We ran DFT (r2SCAN) on Ti₂In [I4/mmm, tetragonal] and found that its interband imaginary permittivity ε″ at 0.5 eV is 22, its interband imaginary permittivity ε″ at 0.75 eV is 23, its interband imaginary permittivity ε″ at 1 eV is 28, its interband imaginary permittivity ε″ at 1.25 eV is 26, its interband imaginary permittivity ε″ at 1.5 eV is 27 and its interband imaginary permittivity ε″ at 2 eV is 21. We ran r²SCAN+rVV10 on TlSbO₂ [C2/c, monoclinic] (at 300 kelvin) and found that its median phonon mean free path for heat conduction is 13 nm, its κ-weighted median phonon speed is 1.7 km s⁻¹ and its median relaxation time τ of the heat carriers is 11 ps.